{"formula": "ScAlGe2", "sg": "P4/mmm, No. 123", "xc": "r²SCAN", "average Bader charge of Sc [e]": 1.45, "average Bader charge of Al [e]": 0.61, "average Bader charge of Ge [e]": -1.03}
{"formula": "double perovskite La2MgTiO6", "case": "gap: HSE06, wavelength: 589, thickness: 500", "xc": "r²SCAN+U with independent particles and HSE06's gap, at long wavelengths", "static refractive index in the independent-particle approximation": 2.11, "static birefringence Δn (IPA)": 0.027}
{"formula": "NbI3", "sg": "C2/m", "xc": "r²SCAN+rVV10", "mean atomic volume [Å³/atom]": 36}
{"formula": "SrPd3Al2", "sg": "Cmcm, No. 63", "xc": "r²SCAN", "unscreened Drude plasma frequency ħω_p [eV]": 3.76, "lowest principal unscreened plasma frequency [eV]": 2.98, "plasmonic figure of merit −ε′/ε″ at 633 nm": 0.90, "total solar absorptance of an opaque surface [%]": 35, "luminous transmittance T_lum for a 10 nm thin film [%]": 36, "hyperbolic bandwidth [eV]": 0.00}
{"formula": "Na2HgO2", "sg": "I4/mmm, No. 139", "case": "La incorporated on the Hg sublattice, in the growth limit that most favours this defect", "xc": "r²SCAN with HSE06 band edges", "remark": "further charges may be stable", "formation energy with the Fermi level at midgap [eV]": 2.59}
{"formula": "Sr3SeTe2", "sg": "P-3m1", "xc": "PBEsol", "ε(0)": 12}
{"formula": "LaTh3Sb4", "sg": "Cmmm, No. 65", "xc": "r²SCAN", "resistivity ρ at 300 K [μΩ·cm]": 23}
{"formula": "InAl3Sb4", "sg": "P-43m, No. 215", "case": "electron carriers", "xc": "HSE06+SOC", "largest ratio of power factor to scattering time at 300 K with a thermopower of at least 100 μV/K in magnitude [×10¹⁰ W/(m K² s)]": 3.3, "largest ratio of power factor to scattering time at 600 K with a thermopower of at least 100 μV/K in magnitude [×10¹⁰ W/(m K² s)]": 65}
{"formula": "La3ZnAl2", "sg": "P4/mmm, No. 123", "xc": "r²SCAN", "mean atomic volume [Å³/atom]": 27}
{"formula": "RbK2CmV2O8", "sg": "P-3m1", "xc": "r²SCAN", "total magnetization [μB per formula unit]": 0.00}
{"formula": "Ti3Ni2Al", "sg": "Pmc2_1, No. 26", "xc": "r²SCAN", "total magnetic moment per atom [μB/atom]": 0.0}
{"formula": "HfNbO4", "sg": "I4_1md, No. 109", "xc": "r²SCAN", "pressure derivative of the band gap [meV/GPa]": -10.6, "computed band gap volume deformation potential [eV]": 2.45, "computed direct band gap deformation potential ∂E_g,dir/∂ln V [eV]": 2.37, "normalized volume derivative of the magnetic moment, (V/M)(dM/dV)": 0.36, "bulk modulus [GPa]": 231}
{"formula": "K2ScSbTe3S", "sg": "Pm, No. 6", "xc": "r²SCAN+rVV10", "remark": "doubtful: it includes the strain energy of another functional's geometry", "mixing enthalpy with respect to P2/m K2ScSbTe4 and P2/m K2ScSbS4 [meV/atom]": 28.32}
{"formula": "Ti3ZnGa4", "sg": "Pmna, No. 53", "xc": "r²SCAN", "EFG tensor eigenvalue V_zz for Zn [×10²¹ V/m²]": 4.06, "η_Q(Zn)": 1, "size of the Zn NMR quadrupolar coupling C_Q [MHz]": 12.0, "highest pure quadrupole resonance frequency of zinc [MHz]": 3.17}
{"formula": "Nb2Si3C5", "sg": "R3m", "xc": "r²SCAN", "wavenumber of the lowest-lying optical phonon at the Brillouin zone centre (negative if imaginary) [cm⁻¹]": 21.40}
{"formula": "C10H15ClN4O2S", "sg": "P-1, No. 2", "xc": "r²SCAN+rVV10", "shear modulus [GPa]": 4.1, "Young's modulus [GPa]": 11.3, "negative ratio of transverse to axial strain": 0.36, "crystallographic density D_x [g cm⁻³]": 1.53, "bulk modulus [GPa]": 12.5, "universal anisotropy": 5.0}